DFT results

WGeAs (C2/m, monoclinic) was studied in r²SCAN, where its area-averaged γ of the equilibrium crystal shape (ECS) equals 1.43 J/m², its largest {hkl} Wulff area fraction equals 29 %, its Wulff shape flatness equals 1.27, its elongation ratio of the Wulff shape equals 1.15, its Wulff crystal sphericity equals 0.91 and its formation energy of a 5 nm nanoparticle equals 0.182 eV atom⁻¹.